Computed values

r2SCAN+rVV10 predicts that cubic ZrO2(110) (distorted by relaxation) on cubic FeCo(110) (remark: it rests on a soft mode; an idealized interface; this method failed its lab check) has an inverse interface capacitance with relaxed ions of 0.8 m²/F and an added equivalent oxide thickness with relaxed ions of 0.3 Å.
r2SCAN+rVV10 predicts that cubic BaZrO3(100) on tetragonal WSi2(101) (remark: it rests on a soft mode; an idealized interface; this method failed its lab check) has an inverse interface capacitance with relaxed ions of 0.8 m²/F and an added equivalent oxide thickness with relaxed ions of 0.3 Å.
r2SCAN+rVV10 predicts that C2/c Y2SiO5(11-1) on P63/mmc Ru(10-11) (remark: an idealized interface; this method failed its lab check) has an inverse interface capacitance with relaxed ions of -0.3 m²/F and an added equivalent oxide thickness with relaxed ions of -0.1 Å.
r2SCAN+rVV10 gives B1 MgO(100) on face-centered cubic Au(100) (remark: an idealized interface; this method failed its lab check) an inverse interface capacitance with relaxed ions of -1.1 m²/F and an added equivalent oxide thickness with relaxed ions of -0.4 Å.